Calculated properties

Task: estimate the r²SCAN+rVV10 result for Ni3Se4 in Fd-3m.
Answer: magnetic moment 0.1 Bohr magnetons per atom

Task: estimate the PBE result for Heusler Ni₂ZrIn.
Answer: magnetic moment 0.0 Bohr magnetons per atom

Task: estimate the PW91 result for tetragonal sodium iron arsenide in P4/nmm (-3% isotropic strain within the (001) plane).
Answer: magnetic moment 0.0 Bohr magnetons per atom

Q: What does r²SCAN+rVV10 give for Ga2CrAsTe3 in P3m1 (remark: the magnetic order is undecided)?
A: The magnetic moment is 0.4 Bohr magnetons per atom.

Task: estimate the r²SCAN+rVV10 result for triclinic InAsO₄·H₂O in P1̄.
Answer: magnetic moment 0.0 Bohr magnetons per atom

Q: What does PBE give for cubic LiNiSi₂ in Fm3̄m?
A: The magnetic moment is 0.0 Bohr magnetons per atom.

Task: estimate the r²SCAN+U result for monoclinic LiCuNiF₅ in C2/c.
Answer: magnetic moment 0.0 Bohr magnetons per atom

Q: What does r2SCAN give for tetragonal Rb₃Nb₂O₆ in I4/mmm?
A: The magnetic moment is 0.0 Bohr magnetons per atom.